Simulation summary

Task: estimate the r²SCAN result for Y3InO in No. 129.
Answer: interband ε2 at 0.5 eV 33, interband ε2 at 0.75 eV 29, interband ε2 at 1 eV 27, interband ε2 at 1.25 eV 25, interband ε2 at 1.5 eV 27 and interband ε2 at 2 eV 16

Task: estimate the r²SCAN result for SrCu2In2 in C2/m.
Answer: interband ε2 at 3 eV 11 and interband ε2 at 5 eV 4.9

Q: What does r²SCAN give for La3Ir7Cu2 in No. 166?
A: The interband ε2 at 3 eV is 15 and the interband ε2 at 5 eV is 8.4.

Task: estimate the r²SCAN result for Hg2Tl7 in No. 164.
Answer: interband ε2 at 3 eV 8.1 and interband ε2 at 5 eV 3.0